Simulation summary

Sr₂PdGe₃ in Fmmm
functional: r²SCAN
electrons per atom (filled shells, Pd 4d): 9.5
band centre from the Fermi level (filled shells, Pd 4d): -2.99 eV
electrons per atom (filled shells, Ge 4s): 1.5
band centre from the Fermi level (filled shells, Ge 4s): -8.48 eV
electrons per atom (filled shells, Ge 4p): 3.2
band centre from the Fermi level (filled shells, Ge 4p): -2.49 eV

Bi2ScS4Br in C2/m
functional: r2SCAN+rVV10
electrons per atom (filled shells, Bi 6s): 1.9
band centre from the valence band top (filled shells, Bi 6s): -9.87 eV
electrons per atom (filled shells, Bi 6p): 2.1
electrons per atom (filled shells, Sc 3d): 1.6
electrons per atom (filled shells, S 3p): 4.7
band centre from the valence band top (filled shells, S 3p): -2.18 eV

AgAu6Al in P4/mmm
functional: r²SCAN
electrons per atom (filled shells, Ag 4d): 9.9
band centre from the Fermi level (filled shells, Ag 4d): -4.62 eV
electrons per atom (filled shells, Au 5d): 9.7
band centre from the Fermi level (filled shells, Au 5d): -4.76 eV
electrons per atom (filled shells, Al 3p): 2.5
band centre from the Fermi level (filled shells, Al 3p): -4.57 eV

AuZn₁₁In in C2/m
functional: r²SCAN
electrons per atom (filled shells, In 5p): 2.9
band centre from the Fermi level (filled shells, In 5p): -3.53 eV

LaCu3Fe4O12 in Im-3
functional: r2SCAN+U
electrons per atom (filled shells, La 5d): 1.2
band centre from the valence band top (filled shells, La 5d): -3.22 eV
electrons per atom (filled shells, La 4f): 0.2
band centre from the valence band top (filled shells, La 4f): -2.12 eV
electrons per atom (filled shells, Cu 3d): 9.0
band centre from the valence band top (filled shells, Cu 3d): -2.77 eV

CaTi₄(AsO₄)₆ in R3̄
functional: r²SCAN
electrons per atom (filled shells, O 2p): 4.9
band centre from the valence band top (filled shells, O 2p): -2.16 eV

Cs₃Li₂UCl₉ in P3̄m1
functional: r2SCAN+U
electrons per atom (filled shells, Cs 5p): 6.0
band centre from the valence band top (filled shells, Cs 5p): -6.90 eV
electrons per atom (filled shells, U 6d): 2.2
electrons per atom (filled shells, U 5f): 2.8
band centre from the valence band top (filled shells, U 5f): -0.84 eV
electrons per atom (filled shells, Cl 3p): 5.6

SrCu5Zn7 in Imm2
functional: r²SCAN
electrons per atom (filled shells, Cu 3d): 9.8
band centre from the Fermi level (filled shells, Cu 3d): -3.29 eV
electrons per atom (filled shells, Zn 3d): 10
band centre from the Fermi level (filled shells, Zn 3d): -7.63 eV

C₈H₈N₂Na₂O₁₄U in P1̄
functional: r2SCAN+U
electrons per atom (filled shells, U 6d): 1.8
band centre from the valence band top (filled shells, U 6d): -3.81 eV
electrons per atom (filled shells, U 5f): 2.6
band centre from the valence band top (filled shells, U 5f): -2.09 eV
electrons per atom (filled shells, C 2p): 2.0
band centre from the valence band top (filled shells, C 2p): -5.75 eV

Ti₅Pt₃O in P6₃/mcm
functional: r²SCAN
electrons per atom (filled shells, Ti 3d): 2.8
band centre from the Fermi level (filled shells, Ti 3d): -2.25 eV
electrons per atom (filled shells, Pt 5d): 8.8
band centre from the Fermi level (filled shells, Pt 5d): -4.32 eV
electrons per atom (filled shells, O 2p): 5.0
band centre from the Fermi level (filled shells, O 2p): -6.64 eV

Zn₇V₃O₁₂(SO₄)(OH)₃ in P6₃mc
functional: r²SCAN
electrons per atom (filled shells, S 3p): 1.2
band centre from the valence band top (filled shells, S 3p): -6.80 eV
electrons per atom (filled shells, O 2p): 5.0
band centre from the valence band top (filled shells, O 2p): -2.87 eV

ScCoAs in P2₁/m
functional: r²SCAN
electrons per atom (filled shells, Sc 3d): 2.0
band centre from the Fermi level (filled shells, Sc 3d): -2.52 eV
electrons per atom (filled shells, Co 3d): 7.9
band centre from the Fermi level (filled shells, Co 3d): -1.90 eV
electrons per atom (filled shells, As 4s): 1.5
band centre from the Fermi level (filled shells, As 4s): -12.20 eV

CsTc(O₂)₂NCl in P2₁2₁2₁
functional: r²SCAN
electrons per atom (filled shells, Cs 5p): 6.0
band centre from the valence band top (filled shells, Cs 5p): -6.62 eV
electrons per atom (filled shells, Tc 4d): 4.5
band centre from the valence band top (filled shells, Tc 4d): -4.43 eV
electrons per atom (filled shells, O 2p): 4.3
band centre from the valence band top (filled shells, O 2p): -3.89 eV

La₃Ag₂Sn₄ in C2/m
functional: r²SCAN
electrons per atom (filled shells, Sn 5s): 1.4
band centre from the Fermi level (filled shells, Sn 5s): -7.66 eV
electrons per atom (filled shells, Sn 5p): 3.0
band centre from the Fermi level (filled shells, Sn 5p): -2.38 eV

MgAgZn2 in I-4m2
functional: r²SCAN
electrons per atom (filled shells, Ag 4d): 9.9
band centre from the Fermi level (filled shells, Ag 4d): -5.66 eV
electrons per atom (filled shells, Zn 3d): 10
band centre from the Fermi level (filled shells, Zn 3d): -7.85 eV

Ca2Ag3ZnGa4 in P-4m2
functional: r²SCAN
electrons per atom (filled shells, Ga 4p): 2.7
band centre from the Fermi level (filled shells, Ga 4p): -2.55 eV

Cs₂Pd₂RhS₄ in Fmmm
functional: r2SCAN+rVV10
electrons per atom (filled shells, Cs 5p): 6.0
band centre from the valence band top (filled shells, Cs 5p): -9.10 eV
electrons per atom (filled shells, Pd 4d): 8.9
band centre from the valence band top (filled shells, Pd 4d): -3.34 eV
electrons per atom (filled shells, Rh 4d): 8.0
band centre from the valence band top (filled shells, Rh 4d): -2.60 eV

NaPr₃Ge₄O₁₃ in P1̄
functional: r²SCAN
electrons per atom (filled shells, Pr 5d): 1.1
band centre from the valence band top (filled shells, Pr 5d): -2.44 eV
electrons per atom (filled shells, Ge 4s): 0.6
band centre from the valence band top (filled shells, Ge 4s): -6.81 eV
electrons per atom (filled shells, Ge 4p): 1.0
band centre from the valence band top (filled shells, Ge 4p): -3.75 eV

Na₃LaPu₂Te₆ in C2/m
functional: r2SCAN+rVV10
electrons per atom (filled shells, Te 5s): 1.7
band centre from the valence band top (filled shells, Te 5s): -10.55 eV
electrons per atom (filled shells, Te 5p): 4.6
band centre from the valence band top (filled shells, Te 5p): -2.14 eV

La₂GaSn₂ in C2/m
functional: r²SCAN
electrons per atom (filled shells, Ga 4p): 2.1
band centre from the Fermi level (filled shells, Ga 4p): -2.85 eV
electrons per atom (filled shells, Sn 5s): 1.3
band centre from the Fermi level (filled shells, Sn 5s): -7.39 eV
electrons per atom (filled shells, Sn 5p): 2.8
band centre from the Fermi level (filled shells, Sn 5p): -2.19 eV

La₆NiAg in I4/mmm
functional: r²SCAN
electrons per atom (filled shells, Ag 4d): 9.7
band centre from the Fermi level (filled shells, Ag 4d): -5.29 eV

Li2BaNpF8 in C2
functional: r2SCAN+U
electrons per atom (filled shells, F 2p): 5.6
band centre from the valence band top (filled shells, F 2p): -3.20 eV

MnFe₃Rh₄ in P4/mmm
functional: r²SCAN
electrons per atom (filled shells, Mn 3d): 5.5
band centre from the Fermi level (filled shells, Mn 3d): -2.79 eV
electrons per atom (filled shells, Fe 3d): 6.4
band centre from the Fermi level (filled shells, Fe 3d): -4.15 eV
electrons per atom (filled shells, Rh 4d): 8.4
band centre from the Fermi level (filled shells, Rh 4d): -3.14 eV

C₁₀H₁₆I₂N₂O₂ in P2₁/c
functional: r2SCAN+rVV10
electrons per atom (filled shells, N 2p): 3.9
band centre from the valence band top (filled shells, N 2p): -8.34 eV
electrons per atom (filled shells, I 5p): 5.7
band centre from the valence band top (filled shells, I 5p): -0.55 eV

ScNbFe4 in F-43m
functional: r²SCAN
electrons per atom (filled shells, Sc 3d): 1.9
band centre from the Fermi level (filled shells, Sc 3d): -2.14 eV
electrons per atom (filled shells, Nb 4d): 4.3
band centre from the Fermi level (filled shells, Nb 4d): -2.52 eV
electrons per atom (filled shells, Fe 3d): 6.8
band centre from the Fermi level (filled shells, Fe 3d): -2.60 eV

AgHfO(PO4) in C2/c
functional: r²SCAN
electrons per atom (filled shells, O 2p): 5.0
band centre from the valence band top (filled shells, O 2p): -3.79 eV

K₂AgRhF₆ in Fm3̄m
functional: r²SCAN
electrons per atom (filled shells, F 2p): 5.7
band centre from the valence band top (filled shells, F 2p): -4.38 eV

CsPu2Cl7 in Cmmm
functional: r2SCAN+U
electrons per atom (filled shells, Cs 5p): 6.0
band centre from the valence band top (filled shells, Cs 5p): -7.38 eV
electrons per atom (filled shells, Pu 6d): 1.8
electrons per atom (filled shells, Pu 5f): 5.2
band centre from the valence band top (filled shells, Pu 5f): -0.57 eV
electrons per atom (filled shells, Cl 3p): 5.4

Sr₃In₄Sn₄ in Immm
functional: r²SCAN
electrons per atom (filled shells, In 5s): 1.4
band centre from the Fermi level (filled shells, In 5s): -5.14 eV
electrons per atom (filled shells, In 5p): 2.0
band centre from the Fermi level (filled shells, In 5p): -3.40 eV
electrons per atom (filled shells, Sn 5s): 1.5
band centre from the Fermi level (filled shells, Sn 5s): -7.22 eV

Y₄RhIn₃ in P4/mmm
functional: r²SCAN
electrons per atom (filled shells, Y 4d): 2.1
band centre from the Fermi level (filled shells, Y 4d): -2.09 eV
electrons per atom (filled shells, Rh 4d): 8.4
band centre from the Fermi level (filled shells, Rh 4d): -2.51 eV
electrons per atom (filled shells, In 5s): 1.2
band centre from the Fermi level (filled shells, In 5s): -5.82 eV

La₄Ru₂Ag₅ in P2/m
functional: r²SCAN
electrons per atom (filled shells, Ag 4d): 9.8
band centre from the Fermi level (filled shells, Ag 4d): -4.98 eV

V₃OF₇ in C222₁
functional: r2SCAN+U
electrons per atom (filled shells, V 3d): 3.0
band centre from the valence band top (filled shells, V 3d): -2.60 eV
electrons per atom (filled shells, O 2p): 4.7
band centre from the valence band top (filled shells, O 2p): -4.27 eV
electrons per atom (filled shells, F 2p): 5.6
band centre from the valence band top (filled shells, F 2p): -5.66 eV